Calculated properties

formula	symmetry	method	entropy at 298.15 K [J/(mol K)]
α-NaFeO2-type SrHfN2	R-3m	PET-OMAD-S (machine-learned potential)	92.92